When As4 La3 Sc1 (R-3m) is calculated with r2SCAN+rVV10, the formation energy per atom is -1.73 eV per atom.

When Ag1 Cu1 S2 (Pmmm) is calculated with DFT-r2SCAN, the σ_abs/V for a small spherical nanoparticle in water at λ = 400–700 nm is 25 μm²/μm³ and the σ_abs/V for a small spherical nanoparticle in water at λ = 700–1350 nm is 17 μm²/μm³.

We ran DFT-r2SCAN on migration of the S interstitial in garnet Y3Al5O12 (charge state -2) (remark: r2SCAN's barrier changed by +0.52 eV from the smaller supercell to the larger, so it may not be converged in the cell's size; In r2SCAN a form with the displaced host atom further from the guest, or the host further rearranged, lies up to 0.4 eV below the lowest compact form) and found that its migration energy along [1 -1 -1] is 2.21 eV and its upper limit of the migration energy for three-dimensional diffusion is 2.36 eV.

When Hf2 In1 Ni4 Zn1 (P-3m1) is calculated with MACE-MPA-0 (machine-learned potential), the softest optical mode frequency at q = 0 (negative if unstable) is 76.87 cm-1.